| Compound | Symmetry | Case | Method | Remark | Result |
|---|---|---|---|---|---|
| V6IrAl | Pm-3 | - | r2SCAN | - | modulus of elasticity in shear 98.6 GPa; Young's modulus E 257 GPa; Poisson coefficient 0.30; volumetric mass density 8.08 g/cc; incompressibility K 215 GPa; universal elastic anisotropy (A_U) 0.17 |
| InGaZnO₄ | P2/m | In-site Hf next to the F interstitial, chemically ordered alloy | PBE0 | the host may rearrange around Hf_In–F_i(+1); Hf_In–F_i can rearrange into a lower defect; F_i can rearrange into a lower defect | binding energy (Hf_{In}⁺ + Fᵢ⁰ -> (Hf_{In}–Fᵢ)⁺, isolated defects minus complex) 0.19 eV |
| BiMn₃(BO₃)₄ | C2 | T/K = 300 | r2SCAN+U | - | phononic part of the thermal conductivity 4.2 W/(m K); isotope-pure lattice thermal conductivity (LTC) 4.2 W/(m K); κ_lat (grain size 100 nm) 3.3 W/(m K); lattice component of thermal diffusivity 1.6 mm²/s; heat capacity at constant volume (C_v) 2.58 MJ/(m³ K); heat-capacity-weighted anharmonic phonon linewidth as a percentage of frequency 1.8 |
| CaBe₂As₂ | P3̄m1 | (101̄2) surface plane, As-terminated, with Be beneath | r2SCAN | - | offset of the empty surface band minimum below the bulk CBM 0.20 eV; directionally averaged tensile surface stress 0.4 N/m |
| CsRbBr2Cl4 | P-3m1 | 3 + 3 superlattice | PBEsol | - | harmonic average of the effective mass of holes over crystal directions 2.196 mₑ |
| C2H6Hg2O6Te2 | C2/c | at 6 GPa | PET-MAD-S 1.6+D3(BJ) (machine-learned potential) | - | mean atomic volume 10.3 Å³ per atom |
| C₁₂H₁₄N₄NiO₆ | P1̄ | - | r2SCAN+rVV10 | - | hole mass 13° off [011̄] 9.8 mₑ; hole mass 19° off [11̄1̄] 13 mₑ |
| alpha-Sm₂Mo₃O₁₂ | - | - | r2SCAN | - | electron effective mass 3.10 mₑ |